formula; method; highest principal refractive index at 633 nm
ilmenite ZnSnO₃; r2SCAN with the gap of HSE06, with independent particles; 2.02